First-principles data

orthorhombic Bi2Ca4O2Pb (Pmm2) | SevenNet-0+D3(BJ) (machine-learned potential) | unit cell volume 219.9 Å³ | number of atoms in the cell 9
orthorhombic Ag6Ca3SiSn5 (Fmm2) | r²SCAN | unit cell volume 1418 Å³ | number of atoms in the cell 60
tetragonal BiLuO4 (I4_1/a) | BEEF-vdW | unit cell volume (Z = 4) 321.2 Å³
BaPdRuSi2 (I-4m2) | rMS-RPBEl | volume of the unit cell (Z = 2) 209.9 Å³